Calculated properties

Formula	Symmetry	Theory	Volume of the conventional unit cell (20 atoms) [Å³]
MoCrLaCaO₆	Pc	r2SCAN+U	239.4